CCaI2N2Yb [Cm] by r2SCAN+rVV10 => conventional cell volume 350.8 Å³, number of formula units Z 2
Hf3Sn [I4/mmm] by r2SCAN => volume of the unit cell (8 atoms) 174.1 Å³